{"formula": "CsNdMnS3", "sg": "Cmcm, No. 63", "xc": "r2SCAN+rVV10", "bulk modulus [GPa]": 30}
{"formula": "LaYGa2Si2", "sg": "P-3m1, No. 164", "xc": "PET-OMat-S (machine-learned potential)", "bulk modulus [GPa]": 69}
{"formula": "B2 ScCu", "xc": "r2SCAN+rVV10", "bulk modulus [GPa]": 99}
{"formula": "SrMgF4", "sg": "Cmc21, No. 36", "xc": "r²SCAN", "bulk modulus [GPa]": 74}
{"formula": "Nb6CoGa2", "sg": "P-62m, No. 189", "xc": "r²SCAN", "bulk modulus [GPa]": 186}
{"formula": "SmCu4Hg", "sg": "F-43m, No. 216", "xc": "r²SCAN", "bulk modulus [GPa]": 115}
{"formula": "Zn3MoN4", "sg": "Pbca", "xc": "r²SCAN", "bulk modulus [GPa]": 158}
{"formula": "Sn2SiC3", "sg": "Imm2, No. 44", "xc": "LDA", "bulk modulus [GPa]": 160}
{"formula": "WMo2MnB4", "sg": "Imm2, No. 44", "xc": "r²SCAN", "bulk modulus [GPa]": 297}
{"formula": "ZrPd7Ge2", "sg": "I4/mmm, No. 139", "xc": "r²SCAN", "bulk modulus [GPa]": 166}
{"formula": "PdV2O6", "sg": "P-1", "xc": "r2SCAN+U", "bulk modulus [GPa]": 77}
{"formula": "LiMgB3C3", "sg": "R-3c", "xc": "r²SCAN", "bulk modulus [GPa]": 158}